RuY6O12 in R-3 / DFT-HSE06 / calculated bandgap 1.09 eV
VSr2N3 in C2/c, substitutional O on the N site (O_{N}), site 8f at 0.22 0.34 0.37, in the growth that favours it most / r²SCAN with HSE06 band edges (remark: further charges may be stable) / midgap formation energy -0.34 eV
PtGe2 (010) grown on SnS (100) / r²SCAN+rVV10 (remark: this method failed a lab check: work of separation) / work of separation per unit area 0.64 J m⁻²
MgNa4Ge2Se6 in C2 / DFT-r2SCAN / frequency of the strongest Raman-active phonon 193 cm⁻¹ / percent of the area under the Raman spectrum due to the strongest band 40 / Raman efficiency of the strongest peak 1400 ×10⁻⁹ per cm per sr / Raman scattering efficiency dS/dΩ summed over all modes 3600 ×10⁻⁹ per cm per sr / average electronic permittivity εel 5.09